DFT results

formula, symmetry, theory, result
TaNbW2S4Se4, #187, PBE+D3(BJ), cell volume 231.0 Å³; number of atoms in the cell 12
InS, Pnnm, r²SCAN, unit-cell volume 198.8 Å³; number of atoms in the cell 8
RuBr4F6, P21/c, r2SCAN+rVV10, unit cell volume 424.6 Å³; number of atoms in the cell 22; volume per atom 19.30 Å³
Sc2Ni12P7, #174, r²SCAN, unit cell volume 246.3 Å³; number of formula units Z 1
NaLuSe2, #166, r2SCAN50, "unit cell volume (hexagonal axes, 12 atoms) 293.6 Å³"
CuCoPtNi, #47, GGA-PBE, volume of the unit cell 50.23 Å³; number of formula units Z 1
Cd2ZnTe3, #186, MACE-MPA-0 (machine-learned potential), volume of the conventional unit cell 412.9 Å³; number of atoms in the cell 12
LaSn, Pm-3m, BEEF-vdW, unit cell volume 63.35 Å³; number of atoms in the cell 2; volume per atom 31.67 Å³
PbZn4S5, #160, GGA-PBEsol, conventional cell volume (hexagonal axes) 644.6 Å³; number of formula units Z 3; volume per atom 21.49 Å³
Mg5RhAu2In2, #127, r²SCAN, unit cell volume (Z = 2) 399.2 Å³
Cu3As (tricopper arsenide), #221, SOGGA11, unit cell volume 100.9 Å³; number of atoms in the cell 4
Ta2W2Ru, #12, vdW-DF-C09, cell volume 160.5 Å³; number of atoms in the cell 10
B5N2P2Sb, R3m, r²SCAN, "cell volume (hexagonal axes, Z = 3) 315.7 Å³; volume per atom 10.52 Å³"
CaCd2P2, P-3m1, PET-OMAD-S (machine-learned potential), cell volume V 108.2 Å³; number of formula units Z 1; volume per atom 21.65 Å³
PtCu3Al8, #221, r²SCAN, unit cell volume (12 atoms) 193.3 Å³
Cd3ZnSe4, #6, GGA-PBEsol, volume of the unit cell 213.5 Å³; number of formula units Z 1
KHS, P21/m, HSEsol, cell volume (6 atoms) 134.7 Å³
Co (cobalt), #225, RPBE, cell volume 45.19 Å³; number of atoms in the cell 4
CoAl4Cu3, #156, GGA-PBEsol, volume of the unit cell 104.6 Å³; number of atoms in the cell 8
MgSnO2, #99, rVV10, volume of the unit cell 72.44 Å³; number of atoms in the cell 4; volume per atom 18.11 Å³
Nb4Ru, #87, HSE06, conventional cell volume 168.0 Å³; number of formula units Z 2
BaO3, Aea2, PBE0+SOC, cell volume (Z = 4) 271.4 Å³; volume per atom 16.97 Å³
Cs2MoF6, #164, BLYP, unit-cell volume 185.5 Å³; number of formula units Z 1; volume per atom 20.61 Å³
PbBrCl (lead bromochloride), #11, optPBE-vdW, volume of the conventional unit cell (6 atoms) 193.2 Å³